Compound & Space group & Functional & Total magnetic moment [μB/formula unit] \\
\hline
δ-GaSe & P63mc & r²SCAN+rVV10 & 0.00 \\